When Ba<sub>2</sub>Pt<sub>3</sub>Zn (Pmm2) is calculated with r2SCAN (remark: metallic, and in good metals electrons carry most of the heat), the bulk over shear modulus is 2.76, the longitudinal sound speed is 3.22 km/s, the transverse sound speed is 1.59 km/s, the mean sound speed is 1.79 km/s, the Debye temperature is 179 K and the minimum lattice thermal conductivity is 0.41 W/(m K).

When TiCaP2O6 (P21, no. 4) is calculated with r²SCAN+U (remark: the magnetic order is undecided), the magnetic moment is 0.05 μB/atom.